DFT results

| crystal | space group | theory | remark | result |
|---|---|---|---|---|
| MnTaTi₂ | P4/mmm, No. 123 | DFT (r2SCAN) | - | volume of the unit cell 61.39 Å³; number of formula units Z 1; volume per atom 15.35 Å³ |
| Mn₄SrBa₃O₁₂ | P3̄m1, No. 164 | DFT (PBE) | not the ground state | unit cell volume 259.3 Å³; number of formula units Z 1 |
| Hg₃Cd₂MgTe₆ | P3m1, No. 156 | DFT (PBEsol) | - | conventional cell volume (Z = 1) 410.5 Å³ |
| Ti3MoIn2 | P4/mmm | r2SCAN+SOC | - | unit cell volume (6 atoms) 107.6 Å³ |
| GaInPtCa | Cmc2₁, No. 36 | DFT (r2SCAN) | - | volume of the unit cell (Z = 4) 333.3 Å³ |
| Pd₃PtSi₄ | Amm2, No. 38 | MACE-MPA-0 (machine-learned potential) | - | unit-cell volume (Z = 2) 226.9 Å³ |
| Hg₃Cd₄MgTe₈ | P3m1, No. 156 | DFT (r2SCAN) | - | unit-cell volume 563.2 Å³; number of formula units Z 1 |
| hexagonal-diamond Ge | P63/mmc | PET-MAD-S 1.6 (machine-learned potential) | - | unit cell volume 92.12 Å³; number of atoms in the cell 4 |
| NiCoHfY | Pmc2₁, No. 26 | PET-MAD-S 1.6 (machine-learned potential) | - | volume of the unit cell 140.6 Å³; number of formula units Z 2 |
| Li2CdSn | P-6m2 | SCAN | - | unit cell volume (4 atoms) 83.36 Å³ |
| Mo3HfS7Te | P3m1 | DFT-LDA | - | volume of the conventional unit cell 220.7 Å³; number of formula units Z 1 |
| Ge₂H₆O₂S | Cmcm, No. 63 | PET-OMat-S+D3(BJ) (machine-learned potential) | - | cell volume V 607.9 Å³; number of formula units Z 4 |
| Cu₂CdGeSe₄ (copper cadmium germanium selenide) | Fmm2, No. 42 | DFT (r2SCAN) | - | unit cell volume 739.7 Å³; number of formula units Z 4 |
| GaBNSb | P3m1, No. 156 | PET-OMat-S (machine-learned potential) | - | unit cell volume 62.23 Å³; number of atoms in the cell 4 |
| C₃PN₃ | R3m, No. 160 | r2SCAN+D4 | - | cell volume (hexagonal axes, 21 atoms) 487.0 Å³ |
| Mn₈Ca₃NaSi₈ | P4/mmm, No. 123 | DFT (r2SCAN) | - | unit cell volume (20 atoms) 351.8 Å³ |
| Ba3Zn2P4 | C2/m | SevenNet-l3i5 (machine-learned potential) | - | conventional cell volume (Z = 2) 475.6 Å³ |
| antifluorite dilithium selenide | Fm3̄m, No. 225 | DFT (PBEsol) | - | unit cell volume (12 atoms) 210.3 Å³ |
| GaAl5N3As3 | P3m1 | PET-OMat-S (machine-learned potential) | - | unit cell volume (12 atoms) 194.9 Å³ |
| ordered TiW₀.₅Mo₀.₅Cr | C2/m, No. 12 | DFT (r2SCAN) | - | conventional cell volume 181.3 Å³; number of atoms in the cell 12 |
| SeO₂ (selenious anhydride) | Aea2, No. 41 | r2SCAN+rVV10 | - | volume of the conventional unit cell (Z = 4) 187.4 Å³ |
| NiAlSi | F-43m | DFT (r2SCAN) | - | conventional cell volume 164.2 Å³; number of formula units Z 4 |
| Al₂Ti₆O | Fm3̄m, No. 225 | DFT (r2SCAN) | - | unit-cell volume 541.6 Å³; number of formula units Z 4 |
| MnRu2As | Fm-3m | DFT-LDA | - | volume of the conventional unit cell 207.7 Å³; number of formula units Z 4 |